Calculated properties

compound & symmetry & system & method & remark & E$_{f}$ [eV per atom] & experimental value \\
\hline
LaVF7 & P212121 & - & r2SCAN+U+rVV10 & - & -3.66 & - \\
Mn$_{0.5}$In$_{0.5}$Pd$_{3}$ & I4/mmm & random substitutional alloy & DFT (r2SCAN) & - & -0.42 & - \\
barium strontium telluride Ba$_{2}$SrTe$_{3}$ & P-3m1 & - & r2SCAN+rVV10 & - & -2.08 & - \\
TiW$_{5}$ intermetallic & Cmmm & - & DFT (r2SCAN) & - & -0.08 & - \\
calcium indate & Cmcm & - & DFT (LDA) & - & -2.25 & - \\
Ag$_{2}$AsSe$_{3}$ & Imm2 & - & PET-OMAD-S (machine-learned potential) & - & -0.04 & - \\
Zn$_{8}$Sn intermetallic & I4/mmm & - & DFT (r2SCAN) & - & 0.11 & - \\
Ru$_{5}$IrNi$_{3}$ intermetallic & P31m & - & hybrid DFT (HSE06) & - & 0.22 & - \\
rubidium arsenide Rb$_{2}$As$_{3}$ & Fddd & - & hybrid DFT (HSE06) & - & -0.45 & - \\
vanadium tungsten germanide V$_{6}$W$_{5}$Ge & Immm & - & DFT (r2SCAN) & - & -0.12 & - \\
CoPt0.25Sn0.75F6 & R-3 & random alloy & r2SCAN+U & - & -2.43 & - \\
lithium dihydrogen phosphate & Pna2$_{1}$ & - & DFT (r2SCAN) & - & -1.96 & formation enthalpy -2.0555 eV/atom (298 K) \\
scandium hafnium tin carbide ScHf$_{3}$Sn$_{2}$C$_{2}$ & P3m1 & - & DFT (r2SCAN) & - & -0.84 & - \\
Fe$_{5}$SSi$_{2}$ & I4/mmm & - & DFT (r2SCAN) & - & -0.21 & - \\
Co3CuAg4 & P3m1 & - & hybrid DFT (HSE06) & doubtful: it includes the strain energy of another functional's geometry & 0.15 & - \\
mixed-valence perovskite AuCl$_{3}$Cs & - & - & PBE0 & - & -1.14 & - \\